DFT results

Compound; Space group; System; Method; Remark; Result
defect zincblende Si3P4; -; (110) biaxial strain, ε∥ = +1.5%, ε⊥ = 0; r2SCAN; -; "mean distance to the nearest neighbour 2.282 Å; shortest distance from Si to its first shell of neighbours 2.280 Å; longest distance from Si to its first shell of neighbours 2.293 Å"
ordered Cs1.5Rb0.5NaAs; P3m1; (11-20) slab, thickness t = 8.1 Å; r2SCAN; -; "mean distance to the nearest neighbour 3.220 Å; distance between the film's outermost nuclei 7.582 Å; shortest distance between two atoms 2.871 Å"
Ti2Ru4Ni2Al3Si; I4mm; (001) biaxial strain, ε∥ = -3%, ε⊥ = 0; r2SCAN; -; "mean distance to the nearest neighbour 2.490 Å; shortest distance from Al to its first shell of neighbours 2.470 Å; longest distance from Al to its first shell of neighbours 3.008 Å"
ZnPbPAs; R3m; lattice parameters set to ZnSnPAs values; r2SCAN; -; "mean distance to the nearest neighbour 2.455 Å; mean distance from the Pb site to its 4 nearest neighbours 2.642 Å"
ordered Sn0.5Si1.5GeC; Fmm2; (110) slab, thickness t = 4.9 Å; r2SCAN; -; "mean distance to the nearest neighbour 1.994 Å; distance between the film's outermost nuclei 3.605 Å; shortest distance between two atoms 1.811 Å"
ordered SrMg0.5Zn0.5; -; (110) slab, about 8 Å thick, with gallium in place of the outermost magnesium; PBEsol; -; "mean distance to the nearest neighbour 3.283 Å; height between the outermost atoms 5.602 Å; distance from a replaced site to the nearest atom of the rest of the film 3.232 Å"
ordered Cd0.2Zn0.8S0.8Se0.2; Imm2; lattice parameters set to MgZn4S4Se values; r2SCAN; -; "mean distance to the nearest neighbour 2.356 Å; mean distance from the Cd site to its 4 nearest neighbours 2.505 Å"
Cu2Al3; P-3m1; +3.6% shear strain between [11-20] and [0001]; r2SCAN; -; "mean distance to the nearest neighbour 2.451 Å; shortest distance from Cu to its first shell of neighbours 2.446 Å; longest distance from Cu to its first shell of neighbours 2.909 Å"
LaPdGa2Si; Imm2; (100) slab, thickness t = 12.5 Å; r2SCAN; -; "mean distance to the nearest neighbour 2.633 Å; distance between the film's outermost nuclei 10.94 Å; shortest distance between two atoms 2.427 Å"
Pt3Pd2In; Fddd; (001) biaxial strain, ε∥ = -3%, ε⊥ = 0; r2SCAN; -; "mean distance to the nearest neighbour 2.722 Å; shortest distance from Pt to its first shell of neighbours 2.706 Å; longest distance from Pt to its first shell of neighbours 2.823 Å"
AuInSTe; R3m; -; r2SCAN; doubtful: two programs disagree under PBEsol; "mean distance to the nearest neighbour 2.637 Å; lattice constant c 20.76 Å"
MgZn2SeTe2; Imm2; +2.25% [100]/[010] shear strain; r2SCAN; -; "mean distance to the nearest neighbour 2.547 Å; shortest distance from Zn to its first shell of neighbours 2.472 Å; longest distance from Zn to its first shell of neighbours 2.651 Å"
MgHg2SSe2; Immm; -; r2SCAN; doubtful; "mean distance to the nearest neighbour 2.732 Å; lattice constant b 5.464 Å"
Co4In3Ni3; P3m1; lattice parameters set to Co4Pd3Ni3 values; r2SCAN; -; "mean distance to the nearest neighbour 2.420 Å; mean distance from the In site to its 12 nearest neighbours 2.741 Å"
NiAu2Zn; -; (110) slab, about 8 Å thick, with copper in place of the outermost gold; PBEsol; -; "mean distance to the nearest neighbour 2.418 Å; height between the outermost atoms 6.428 Å; distance from a replaced site to the nearest atom of the rest of the film 2.377 Å"
RbBrF2; R-3m; (11-20) slab, thickness t = 9.1 Å; HSE06; -; "mean distance to the nearest neighbour 2.158 Å; distance between the film's outermost nuclei 6.834 Å; shortest distance between two atoms 1.956 Å"